Calculated properties

B1 Cs1 Li2 S3 (Pnma) / r2SCAN / mean Bader basin volume (Cs) 39.0 Å³ / mean Bader basin volume (Li) 3.7 Å³ / mean Bader basin volume (B) 4.5 Å³ / mean Bader basin volume (S) 37.1 Å³
Ca1 Cl6 Ge1 Pb1 (P42nm) / r2SCAN+rVV10 / mean Bader basin volume (Ca) 13.3 Å³ / mean Bader basin volume (Pb) 24.2 Å³ / mean Bader basin volume (Ge) 16.5 Å³ / mean Bader basin volume (Cl) 34.2 Å³
Ga2 Sc1 (P6/mmm) / r2SCAN / mean Bader basin volume (Sc) 12.0 Å³ / mean Bader basin volume (Ga) 20.2 Å³
Ca2MnGaSe5 (Cmc21) / r2SCAN / mean Bader basin volume (Ca) 14.4 Å³ / mean Bader basin volume (Mn) 12.0 Å³ / mean Bader basin volume (Ga) 13.8 Å³ / mean Bader basin volume (Se) 32.3 Å³
Cu3 Fe4 O12 Pr1 (Im-3) / r2SCAN+U / mean Bader basin volume (Pr) 15.0 Å³ / mean Bader basin volume (Cu) 9.1 Å³ / mean Bader basin volume (Fe) 7.3 Å³ / mean Bader basin volume (O) 11.0 Å³
Ca1 La3 P4 (Pm-3m) / r2SCAN+rVV10 / mean Bader basin volume (Ca) 14.2 Å³ / mean Bader basin volume (La) 22.2 Å³ / mean Bader basin volume (P) 33.9 Å³
Cs1 H3 K1 Rb1 (P21/m) / r2SCAN+rVV10 / mean Bader basin volume (Cs) 42.3 Å³ / mean Bader basin volume (Rb) 31.8 Å³ / mean Bader basin volume (K) 24.2 Å³ / mean Bader basin volume (H) 20.1 Å³
Ce1 Na2 S4 Y1 (P2/m) / r2SCAN / mean Bader basin volume (Na) 9.5 Å³ / mean Bader basin volume (Ce) 20.0 Å³ / mean Bader basin volume (Y) 14.6 Å³ / mean Bader basin volume (S) 34.1 Å³
Al1 Bi1 Ca1 O4 (Cmcm) / r2SCAN / mean Bader basin volume (Ca) 11.9 Å³ / mean Bader basin volume (Bi) 19.8 Å³ / mean Bader basin volume (Al) 3.5 Å³ / mean Bader basin volume (O) 16.0 Å³
Ga1 Mn1 Nd3 S7 (P63) / r2SCAN / mean Bader basin volume (Nd) 18.9 Å³ / mean Bader basin volume (Mn) 10.9 Å³ / mean Bader basin volume (Ga) 11.6 Å³ / mean Bader basin volume (S) 26.8 Å³
Mg5PdAg2 (Pbam) / r2SCAN / mean Bader basin volume (Mg) 7.0 Å³ / mean Bader basin volume (Pd) 38.1 Å³ / mean Bader basin volume (Ag) 36.8 Å³
Cd1 Cu2 O3 (Pmmn) / r2SCAN+U / mean Bader basin volume (Cu) 10.6 Å³ / mean Bader basin volume (Cd) 14.1 Å³ / mean Bader basin volume (O) 11.7 Å³
CsCl-type YAg / r2SCAN / mean Bader basin volume (Y) 17.2 Å³ / mean Bader basin volume (Ag) 30.4 Å³
Au8 Pd2 Sc1 (C2/m) / r2SCAN / mean Bader basin volume (Sc) 9.9 Å³ / mean Bader basin volume (Pd) 15.6 Å³ / mean Bader basin volume (Au) 18.4 Å³
F6 Ra1 W1 (C2/m) / r2SCAN+U / mean Bader basin volume (Ra) 26.8 Å³ / mean Bader basin volume (W) 11.6 Å³ / mean Bader basin volume (F) 14.8 Å³
Pd2 Sb1 Te1 (P-6m2) / r2SCAN / mean Bader basin volume (Pd) 18.2 Å³ / mean Bader basin volume (Sb) 22.9 Å³ / mean Bader basin volume (Te) 25.8 Å³